Zn3Ir (space group I4/mmm)
functional: r2SCAN
unit cell volume (Z = 2): 108.7 Å³
volume per atom: 13.58 Å³